Experimental results

- LiReO3 (LiNbO3 type, R3c, hexagonal axes, 30 atoms per cell, neutron powder diffraction): unit cell volume (measured) 300.9 Å³
- As (A7, R-3m, hexagonal axes, 6 atoms per cell, 293 K): unit cell volume (measured) 129.4 Å³